Computed values

Task: estimate the r²SCAN result for CePdCd (P$\bar{6}$2m).
Answer: electronic density of states at the Fermi level N(E$_{F}$) 0.88 per eV per atom

Task: estimate the r²SCAN result for MgAu$_{5}$Ga (P4/mmm).
Answer: electronic density of states at the Fermi level N(E$_{F}$) 0.32 per eV per atom

Task: estimate the r²SCAN result for Sr$_{2}$MgPd$_{4}$As$_{3}$ (P$\bar{4}$m2).
Answer: electronic density of states at the Fermi level N(E$_{F}$) 0.47 per eV per atom

Q: What does r2SCAN+rVV10 give for Y$_{2}$ScTe$_{3}$ (Immm)?
A: The electronic density of states at the Fermi level N(E$_{F}$) is 0.60 per eV per atom.

Q: What does r²SCAN give for Ti$_{8}$CO$_{3}$ (C2/m)?
A: The electronic density of states at the Fermi level N(E$_{F}$) is 0.50 per eV per atom.

Q: What does r2SCAN+rVV10 give for La$_{6}$CN$_{2}$ (C2/m)?
A: The electronic density of states at the Fermi level N(E$_{F}$) is 0.53 per eV per atom.

Q: What does r²SCAN give for YNi$_{3}$Si$_{2}$ (C2/m)?
A: The electronic density of states at the Fermi level N(E$_{F}$) is 0.47 per eV per atom.

Task: estimate the r²SCAN result for La$_{8}$FeIn$_{2}$ (C2/m).
Answer: electronic density of states at the Fermi level N(E$_{F}$) 0.88 per eV per atom